DFT results

Fe2Co3PtNi2 in Fmm2 was studied in PET-OMat-S (machine-learned potential), where its cell volume V equals 375.3 Å³, its number of formula units Z equals 4 and its volume per atom equals 11.73 Å³.
Sc7Co2Te2 in Imm2 was studied in r²SCAN, where its unit-cell volume (Z = 2) equals 468.8 Å³ and its volume per atom equals 21.31 Å³.
RhAu2Sc3 in P4/mmm, no. 123 was studied in r²SCAN, where its volume of the unit cell equals 110.6 Å³ and its number of formula units Z equals 1.
Within HSE06+D3, InAt3 in C2/m, no. 12 is found to have a volume of the unit cell of 706.5 Å³ and a number of formula units Z of 4.